Q: What does r2SCAN meta-GGA give for Ca2 F1 H3 (Pmc21, orthorhombic)?
A: The energy of mixing from CaF2 and CaH2 in the Pnma structure is 14.74 meV/atom.